Simulation summary

* PbBiMnO₆ [P3̄1c]: r²SCAN absolute value of the nuclear quadrupole coupling constant of oxygen 6.93 MHz, position of the highest-frequency peak in the oxygen NQR spectrum 2.05 MHz